Calculated properties

P4/nmm ZrSiSe(001) on P-421m AgYTe2(001) by r2SCAN+rVV10 with HSE06 band edges (remark: this method failed a lab check: a barrier's change between two metals on one substrate) → electron barrier 1.13 eV, hole barrier 0.306 eV
fcc Co (110)/AlSb (110) Schottky contact by r2SCAN+rVV10 with HSE06 band edges (remark: this method failed a lab check: a barrier's change between two metals on one substrate) → electron barrier 1.06 eV, hole barrier 0.498 eV
Pt$_{2}$IrCoLa$_{6}$ [R3, #146] by DFT (r2SCAN) → elastic constant (C15) -2.2 GPa
CsAlTe2 [C2/c] by DFT (PBEsol) → volume 39.5 Å³/atom
barium hexaselenodiphosphate(IV) [P2$_{1}$/c, #14] by r2SCAN+rVV10 → energy above hull 0.0 meV/atom, cohesive energy 3.99 eV/atom, density 4.70 g/cm³
Mn$_{4}$MoTa$_{5}$ [P4/mmm, #123] by DFT (r2SCAN) → reflectance (450 nm) 60 %, reflectance (550 nm) 59 %, reflectance (633 nm) 59 %, reflectance (650 nm) 58 %
AgPd$_{4}$La$_{2}$Ge$_{3}$ [P-4m2, #115] by DFT (r2SCAN) → elastic constant (C11) 156 GPa, elastic constant (C12) 71.9 GPa, elastic constant (C13) 109 GPa, elastic constant (C33) 141 GPa, elastic constant (C44) 33.6 GPa, elastic constant (C66) 12.0 GPa
Sc4CoCu2 [Cmmm] by r2SCAN + spin-orbit coupling → orbital moments (spins along a, Co) 0.043 μB